cubic pyrochlore scandium pyrogermanate by r²SCAN + SOC → r2SCAN+SOC band gap 4.26 eV
C15H12O2S (P-1, #2) by r²SCAN + SOC → r2SCAN+SOC band gap 3.01 eV
strontium thiogallate (SrGa2S4) (Fddd, #70) by r²SCAN + SOC → r2SCAN+SOC band gap 3.27 eV [expt.: band gap = 4.4 eV (orthorhombic)]
rubidium cadmium bromide Rb6CdBr8 (Fm-3m, #225) by r²SCAN + SOC → r2SCAN+SOC band gap 3.94 eV
BaTe2 (Pnma) by r²SCAN + SOC → r2SCAN+SOC band gap 0.58 eV
C12H20BPSi (P21) by r²SCAN + SOC → r2SCAN+SOC band gap 4.38 eV
MgN2Cl2 (C2/m, #12) by r²SCAN + SOC → r2SCAN+SOC band gap 6.04 eV
NaLi2BP2O8 (P-1, #2) by r²SCAN + SOC → r2SCAN+SOC band gap 6.77 eV
strontium magnesium titanium nitride SrMg3TiN4 (I41/a, #88) by r²SCAN + SOC → r2SCAN+SOC band gap 3.06 eV
CsAu(N3)4 (C2/c) by r²SCAN + SOC → r2SCAN+SOC band gap 1.76 eV